DFT results

According to PBEsol, zinc-blende aluminum arsenide (AlAs) [F-43m, #216] (at p = 6 GPa) has a mean Grüneisen parameter at 300 K of 0.189, a heat capacity at constant pressure at 300 K of 43.24 J/(mol K) and an entropy at 298.15 K of 54.32 J/(mol K). Experimentally, AlAs (F-43m) at ambient pressure has a Grüneisen parameter of 0.66 (high-temperature value, thermal expansion). Experimentally, AlAs (cubic, F-43m) at ambient pressure has a heat capacity of 45.8 J/(mol K) (300 K) and a standard entropy of 60.2 J/(mol K) (298 K). At the PBEsol level, MgCdV2O7 [C2] shows a mean Grüneisen parameter at 300 K of 0.511, a heat capacity at constant pressure at 300 K of 206.1 J/(mol K) and an entropy at 298.15 K of 237.5 J/(mol K). According to r2SCAN, O6Si2Ti [C2, #5] has a mean Grüneisen parameter at 300 K of 0.463, a heat capacity at constant pressure at 300 K of 142.83 J/(mol K) and an entropy at 298.15 K of 147.24 J/(mol K). According to PBEsol, ordered Mg0.25Hg0.75Te [P-43m, #215] has a mean Grüneisen parameter at 300 K of 0.415, a heat capacity at constant pressure at 300 K of 48.58 J/(mol K) and an entropy at 298.15 K of 99.56 J/(mol K).